Simulation summary

Mg2MnReO6 (#146) by r²SCAN -> conventional cell volume (hexagonal axes) 317.1 Å³, number of atoms in the cell 30
LaCsSTe (R3m) by PET-OMAD-S (machine-learned potential) -> unit cell volume (hexagonal axes, Z = 3) 431.7 Å³
Ga2Al2P3As (#38) by PBEsol -> volume of the unit cell 334.2 Å³, number of formula units Z 2, volume per atom 20.89 Å³
BaCaHg2Al2 (P-3m1) by SCAN -> cell volume V 156.9 Å³, number of atoms in the cell 6
NbIr3 (Pm-3m) by r²SCAN -> unit cell volume 59.89 Å³, number of atoms in the cell 4, volume per atom 14.97 Å³
CuN3 (I41/a) by optB88-vdW -> cell volume V 413.4 Å³, number of atoms in the cell 32
Ti10AlGa (#12) by TM -> unit cell volume 396.6 Å³, number of formula units Z 2
paradamite (HZn2AsO5) by r²SCAN -> unit cell volume 208.2 Å³, number of atoms in the cell 18, volume per atom 11.57 Å³
Mg3SnPb2S3Se3 (#8) by PBE -> cell volume V 567.9 Å³, number of atoms in the cell 24, volume per atom 23.66 Å³
SrPbRu2O6 (P4/mmm) by SevenNet-0 (machine-learned potential) -> conventional cell volume 127.1 Å³, number of atoms in the cell 10
Ca5Pd2Bi (#140) by r²SCAN -> conventional cell volume 913.9 Å³, number of atoms in the cell 32
PdSiSe3 (C2/m) by r²SCAN -> volume of the conventional unit cell (20 atoms) 512.0 Å³
Ni5Zn2Sb (#139) by r²SCAN -> unit-cell volume 193.3 Å³, number of atoms in the cell 16
FeCo4 (#12) by MEAM (force field) -> unit cell volume 112.6 Å³, number of atoms in the cell 10
MoNiAs (#189) by r²SCAN -> unit cell volume (9 atoms) 120.2 Å³
ScPd2Bi (#225) by r²SCAN+rVV10 -> unit cell volume (Z = 4) 296.8 Å³, volume per atom 18.55 Å³
yttrium diboride (#63) by N12 -> unit-cell volume (Z = 4) 157.5 Å³, volume per atom 13.12 Å³
cubic barium difluoride (#225) by PBEsol -> unit cell volume 230.5 Å³, number of atoms in the cell 12, volume per atom 19.21 Å³
HfCrN2 (#174) by PBE -> unit-cell volume (Z = 3) 131.9 Å³
CsTa2HO5 (#109) by r²SCAN -> cell volume V 565.9 Å³, number of atoms in the cell 36
Cs3Pb2F9 (R3m) by r²SCAN+rVV10 -> conventional cell volume (hexagonal axes, Z = 3) 853.4 Å³
Sr2Cu3Ge (#166) by r²SCAN -> unit-cell volume (hexagonal axes, 18 atoms) 355.5 Å³, volume per atom 19.75 Å³
CsCu3TiSe4 (P21/m) by r²SCAN+rVV10 -> cell volume V 432.0 Å³, number of formula units Z 2
LaAlSi (#109) by MACE-MPA-0 (machine-learned potential) -> volume of the conventional unit cell (Z = 4) 274.4 Å³, volume per atom 22.86 Å³